Calculated properties

DFT (r2SCAN) run on Zr₃Mn₈Al [Cm] finished: net magnetization = 0.01 Bohr magnetons per atom
hybrid DFT (HSE06) run on Hg₂Sb₃Br [C2/c] finished: theoretical smallest direct band-gap energy Eg,dir = 1.47 eV, theoretical band gap in the presence of spin-orbit coupling = 1.22 eV, theoretical SOC-corrected minimum direct gap = 1.46 eV
r²SCAN+D3(BJ) run on TiMo₄S₈Se₂ [Cm], two-dimensional (2D) nanosheet, 1-layer-thick film finished: enthalpy of formation = -0.96 eV per atom
PET-MAD-S 1.6 (machine-learned potential) run on Mg₆Y₆Rh₂Ag₂ZnAu [P6̄] finished: C44 = 39.97 GPa, highest zone-center phonon frequency of the computed cell = 265.8 1/cm, mixing energy relative to Mg₃Y₃RhAgZn and Mg₃Y₃RhAgAu in the P6̄ structure = 1.012 meV per atom, Poisson's ratio (Hill) = 0.327, longitudinal sound velocity vl (polycrystalline) = 4.089 km/s, polycrystalline transverse sound velocity = 2.071 km/s
r²SCANh run on ZrPdSn [F4̄3m] finished: theoretical E_gap = 0.89 eV
hybrid DFT (HSE06) run on Li₈OBr₃Cl₃ [R3̄m] finished: theoretical E_gap = 5.55 eV
r²SCAN+rVV10 run on YSi₂(101) (I4₁/amd) on top of BaCu₂Se₂(001) (Pnma) finished: smallest cross-interface atomic separation = 2.30 Å, interfacial dipole energy = -1.42 eV
DFT (r2SCAN) run on Pt2As [C2/m] finished: N(EF) with SOC = 0.43 per eV per atom
DFT (r2SCAN) run on K₂AuTeO₆ [C2/m] finished: net magnetization = 0.10 Bohr magnetons per atom
r²SCAN + SOC run on SrAg₂SnSe₂S₂ [C2] finished: energy separation of the spin-split valence bands = 0.00 meV, valence-band spin-splitting constant = 0.05 eV Å, spin splitting ΔCB = 0.00 meV
DFT (r2SCAN) run on TaMo₂B₂ [P4/mbm] finished: shear elastic modulus = 186 GPa, Young's modulus (Y) = 461 GPa
DFT (LDA) run on KNa2P [R3m] (remark: doubtful: it includes the strain energy of another functional's geometry) finished: enthalpy of formation = -0.29 eV per atom